## Zr3Te (I-4)
DFT (r2SCAN) results
u_rms,∥c(Zr, 298 K): 0.079 Å
√⟨u_⊥c²⟩ of Zr at 298 K: 0.080 Å
u_rms,∥c(Te, 298 K): 0.074 Å
√⟨u_⊥c²⟩ of Te at 298 K: 0.081 Å

## tetragonal YSi₂NbO₈ (No. 119)
DFT-PBEsol results
remark: without LO-TO splitting
highest Γ-point phonon frequency: 1045 cm^-1

## C (Fd-3m), O on C's site next to S on C's site
hybrid DFT (HSE06) results
remark: shallow levels aren't counted
highest thermodynamically stable charge state: 2 e

## triclinic Ni₅(PO₄)₄ (No. 2)
r2SCAN+U results
remark: without LO-TO splitting
highest Γ-point phonon frequency: 1206 cm^-1

## P2₁/c La₂Si₂O₇(011) with a Fm3̄m K₂Se(110) overlayer
r2SCAN+rVV10 with HSE06 band edges results
VBO (film − the substrate): 1.51 eV
CBO (film − the substrate): -2.47 eV

## triclinic C₂H₁₄Mn₂N₂O₁₀P₂ (No. 1)
r2SCAN+U+rVV10 results
shear modulus: 18.2 GPa
E: 49.2 GPa
lateral contraction ratio ν: 0.35
ρ_calc: 2.44 g/cc
B: 50.4 GPa
A^U: 1.3

## tetragonal Fe₄Rh₅Au (No. 123)
DFT (r2SCAN) results
ΔH_f: -0.19 eV per atom

## orthorhombic ordered Mg₀.₅Zn₀.₅Se (No. 31), N_{Se}, Wyck. 2a, frac. coords. 0 0.87 0.24, most defect-favoring growth limit
r2SCAN+rVV10 with HSE06 band edges results
remark: further charges may be stable
defect formation energy of the +3 charge state for E_F at the valence band edge: 3.29 eV
defect formation energy of the +1 charge state for E_F at the valence band edge: 3.00 eV
defect formation energy of the 0 charge state for E_F at the valence band edge: 2.48 eV
defect formation energy of the -1 charge state for E_F at the valence band edge: 2.96 eV

## I4/mmm Ba₂ZrS₄(001) covered by Fm3̄m Cu(100)
r2SCAN+rVV10 results
remark: this method failed a lab check: work of separation
interfacial work of separation: 1.15 J/m^2

## monoclinic Ba₂CaMgAl₂F₁₄ (No. 15)
hybrid DFT (HSE06) results
high-frequency relative permittivity: 2.14
refractive index: 1.46
birefringence magnitude: 0.003
reflectance in the transparent region below the gap: 0.035
electronic polarisability: 16.9 Å³ per formula unit
observed: refractive index = 1.444 (usovite, at 589 nm, greatest principal value)

## rhombohedral TbHfN₂ (No. 166)
DFT (r2SCAN) results
atomic volume: 13.0 Å^3/atom

## orthorhombic CsLa₃O₅ (No. 62)
hybrid DFT (HSE06) results
ΔH_f: -3.08 eV per atom